Computed values

| formula | symmetry | functional | remark | result |
|---|---|---|---|---|
| Pd$_{2}$Cu$_{7}$ | P$\bar{3}$1m, #162 | PBEsol | - | cell volume V (Z = 1) 109.6 Å³ |
| Ga$_{2}$Al$_{4}$N$_{3}$As$_{3}$ | Pmm2, #25 | PBEsol | - | cell volume V 187.7 Å³; number of formula units Z 1; volume per atom 15.64 Å³ |
| Pd$_{6}$Te$_{3}$Se | R3, #146 | rev-vdW-DF2 | - | cell volume V (hexagonal axes) 623.0 Å³; number of atoms in the cell 30 |
| Am$_{2}$OCl$_{8}$ | Immm, #71 | r2SCAN+rVV10 | - | cell volume V (Z = 2) 664.2 Å³; volume per atom 30.19 Å³ |
| TiCdMg$_{2}$ | P4/mmm, #123 | vdW-DF | - | cell volume V (4 atoms) 82.48 Å³ |
| MnZrO$_{3}$ | R$\bar{3}$, #148 | PET-OMat-S (machine-learned potential) | - | cell volume V (hexagonal axes, 30 atoms) 380.2 Å³ |
| AuTl$_{2}$ | I4/mcm, #140 | PET-OMAD-S (machine-learned potential) | - | cell volume V (Z = 4) 291.3 Å³; volume per atom 24.28 Å³ |
| Pd$_{2}$Pt$_{5}$Bi | I4/mmm, #139 | r2SCAN+rVV10 | - | cell volume V (16 atoms) 256.2 Å³ |
| Rb$_{2}$WN$_{2}$F$_{2}$ | Fmm2, #42 | r2SCAN | - | cell volume V (28 atoms) 487.2 Å³ |
| Ba3Rh7B6 | F222 | r2SCAN | - | cell volume V (64 atoms) 977.9 Å³ |
| half-Heusler ThPtSn | - | SCAN | - | cell volume V 307.1 Å³; number of formula units Z 4; volume per atom 25.59 Å³ |
| Y$_{2}$ScN$_{3}$ | Immm, #71 | r2SCAN+SOC | - | cell volume V 163.2 Å³; number of atoms in the cell 12; volume per atom 13.60 Å³ |
| V$_{5}$O$_{12}$ | C2, #5 | CHGNet 0.3.0 (machine-learned potential) | - | cell volume V (34 atoms) 507.3 Å³ |
| Rb2CaThO4 | P2/m | optB86b-vdW | - | cell volume V 146.4 Å³; number of formula units Z 1 |
| Ag2ZnSiTeS3 | Cm | r2SCAN+rVV10 | - | cell volume V 357.4 Å³; number of formula units Z 2 |
| Ca$_{2}$O$_{2}$BrCl$_{2}$ | C2/m, #12 | OFR2 | - | cell volume V (Z = 2) 289.9 Å³; volume per atom 20.71 Å³ |
| In(TeO$_{3}$)Br | P2$_{1}$/c, #14 | r2SCAN+rVV10 | - | cell volume V (Z = 4) 413.8 Å³; volume per atom 17.24 Å³ |
| MnPd | Pm$\bar{3}$m, #221 | PBE | not the ground state | cell volume V (2 atoms) 30.88 Å³ |
| Zr$_{2}$RuHg | P4/mmm, #123 | r2SCAN | - | cell volume V 77.76 Å³; number of atoms in the cell 4 |
| MgNiO$_{2}$ | P4/mmm, #123 | PBEsol | doubtful | cell volume V 35.59 Å³; number of formula units Z 1 |
| V$_{3}$Ga$_{2}$C | P4$_{1}$32, #213 | r2SCAN | - | cell volume V 288.0 Å³; number of atoms in the cell 24; volume per atom 12.00 Å³ |
| Mg$_{2}$In$_{7}$ | P$\bar{3}$1m, #162 | PBEsol | - | cell volume V 220.7 Å³; number of formula units Z 1 |
| Fe$_{2}$Pd$_{9}$Bi | P4/mmm, #123 | r2SCAN | - | cell volume V 184.2 Å³; number of atoms in the cell 12; volume per atom 15.35 Å³ |
| ThCr2Si2-type BaRu2As2 | I4/mmm | PBEsol | - | cell volume V (Z = 2) 207.1 Å³ |
| bcc tantalum metal | - | PBEsol | - | cell volume V (2 atoms) 35.26 Å³ |
| Cu$_{3}$Mg$_{2}$CdSb$_{4}$ | P$\bar{4}$2m, #111 | PET-OMat-S (machine-learned potential) | - | cell volume V 251.4 Å³; number of formula units Z 1; volume per atom 25.14 Å³ |
| AuO$_{2}$ (gold dioxide) | Pnma, #62 | r2SCAN+rVV10 | - | cell volume V (Z = 4) 145.2 Å³ |
| wurtzite HgS | P63mc | Stillinger-Weber (force field) | - | cell volume V 100.5 Å³; number of atoms in the cell 4; volume per atom 25.13 Å³ |
| VPdGe | P4/nmm, #129 | PBE | - | cell volume V 91.16 Å³; number of formula units Z 2 |
| Ni$_{3}$Al$_{2}$Si$_{3}$ | R3m, #160 | r2SCAN | - | cell volume V (hexagonal axes, 24 atoms) 310.3 Å³ |
| AgHgOBr | Pmma, #51 | r2SCAN+rVV10 | - | cell volume V (16 atoms) 348.5 Å³ |
| LaRu$_{2}$Si$_{2}$ | I4/mmm, #139 | PBE | - | cell volume V 180.9 Å³; number of atoms in the cell 10 |